Computed values

monoclinic Ba$_{3}$RhO$_{6}$ (C2/m, No. 12) by r²SCAN → conventional cell volume 333.6 Å³, number of atoms in the cell 20
ScPb2PS6 (Fm-3m) by GGA-PBEsol → volume of the conventional unit cell 819.3 Å³, number of atoms in the cell 40, volume per atom 20.48 Å³
hexagonal LiAlO$_{2}$ (P6$_{3}$/mmc, No. 194) by rigid-ion Morse (force field) → volume of the unit cell (8 atoms) 79.59 Å³
rhombohedral NiPt (R$\bar{3}$m, No. 166) by CHGNet 0.3.0 (machine-learned potential) → volume of the unit cell (hexagonal axes, 6 atoms) 80.96 Å³
tetragonal SnSiC$_{2}$ (P$\bar{4}$m2, No. 115) by GGA-PBEsol → unit cell volume 51.53 Å³, number of formula units Z 1, volume per atom 12.88 Å³
orthorhombic NbW$_{2}$MoS$_{8}$ (Pmm2, No. 25) by GFN1-xTB (tight binding) → unit cell volume (Z = 1) 203.9 Å³
orthorhombic TiSn$_{7}$O$_{16}$ (Immm, No. 71) by r²SCAN → unit cell volume 570.2 Å³, number of atoms in the cell 48
monoclinic ZnRu$_{2}$O$_{5}$ (Cc, No. 9) by r²SCAN → volume of the unit cell 326.1 Å³, number of formula units Z 4
hexagonal Cu$_{72}$Si$_{23}$Bi (P$\bar{6}$m2, No. 187) by r²SCAN → volume of the unit cell (96 atoms) 1134 Å³
CaIrInGa (Cmc21) by r²SCAN → volume of the conventional unit cell (Z = 4) 330.9 Å³
Ni3PtSi4 (P21/m) by r²SCAN → volume of the conventional unit cell (Z = 2) 203.5 Å³
Cu3Te2 (R-3m) by rev-vdW-DF2 → unit cell volume (hexagonal axes) 296.8 Å³, number of formula units Z 3
orthorhombic Sn$_{2}$SbTaO$_{6}$ (Amm2, No. 38) by rev-vdW-DF2 → unit cell volume (Z = 2) 330.8 Å³, volume per atom 16.54 Å³
hexagonal Y$_{2}$O$_{2}$S (P6$_{3}$/mmc, No. 194) by r²SCAN → cell volume V (Z = 2) 165.2 Å³
Rb2MnCl6 (Fm-3m) by r²SCAN → volume of the unit cell 970.9 Å³, number of atoms in the cell 36, volume per atom 26.97 Å³
Hf(HPO3)2 (P-3m1) by r2SCAN+rVV10 → conventional cell volume (Z = 1) 134.3 Å³
monoclinic AgZnGaTe$_{3}$ (Cm, No. 8) by HSEsol → unit-cell volume 349.6 Å³, number of formula units Z 2, volume per atom 29.13 Å³
MoCoP2 (P63/mmc) by GGA-PBEsol → unit-cell volume 102.5 Å³, number of formula units Z 2
monoclinic VPd$_{2}$Pt$_{8}$ (C2/m, No. 12) by r²SCAN → cell volume V (22 atoms) 329.6 Å³, volume per atom 14.98 Å³
tetragonal Ru$_{3}$PtNiAl$_{5}$ (P4mm, No. 99) by r²SCAN → cell volume V 131.7 Å³, number of atoms in the cell 10
tetragonal Au$_{4}$InSn$_{2}$Sb (I4/mmm, No. 139) by vdW-DF2 → conventional cell volume 439.8 Å³, number of atoms in the cell 16
orthorhombic ScBiO$_{2}$Se (Cmcm, No. 63) by GGA-PBE → cell volume V (20 atoms) 354.3 Å³
rhombohedral Ac$_{3}$Os (R$\bar{3}$, No. 148) by r²SCAN → volume of the unit cell (hexagonal axes, Z = 6) 1012 Å³
RhPCl2 (P3m1) by r2SCAN+rVV10 → unit-cell volume (4 atoms) 78.76 Å³
rhombohedral LaFeSe$_{3}$ (R3m, No. 160) by GGA-PBE → volume of the unit cell (hexagonal axes) 360.0 Å³, number of formula units Z 3
monoclinic ZrAu$_{3}$Zn$_{6}$ (P2$_{1}$/m, No. 11) by r²SCAN → unit cell volume 332.6 Å³, number of formula units Z 2
rhombohedral Cu$_{4}$Al$_{3}$ (R3, No. 146) by PET-MAD-S 1.6 (machine-learned potential) → cell volume (hexagonal axes) 270.5 Å³, number of atoms in the cell 21
orthorhombic Y$_{2}$SeS$_{2}$ (Pnma, No. 62) by r²SCAN → unit cell volume (20 atoms) 454.0 Å³
Ga3AlBP5 (R3m) by HSE → unit cell volume (hexagonal axes, Z = 3) 560.2 Å³
trigonal ScAl$_{2}$N$_{3}$ (P3m1, No. 156) by MS2 → cell volume (6 atoms) 70.53 Å³
trigonal TaNbSi (P3m1, No. 156) by rVV10 → unit cell volume (Z = 1) 54.42 Å³
tetragonal RuNi (P4/nmm, No. 129) by r²SCAN → volume of the unit cell 48.32 Å³, number of formula units Z 2